First-principles data

Cu2FeCrO4 in P-3m1 was studied in r²SCAN+U, where its electron density-of-states effective mass equals 5.8 m0, its N_C (300 K) equals 3.5e+20 cm⁻³, its energy offset of the next same-spin conduction band equals 0.00 eV, its exchange splitting between the conduction band minima of the two spin channels equals 1.39 eV, its hole effective mass m_h* equals 2.2 m0 and its valence band DOS mass equals 10 m0.
Within r²SCAN, Ti5Se4 in I4/m is found to have an avg. Bader charge (Ti) of 1.08 e and an avg. Bader charge (Se) of -1.35 e.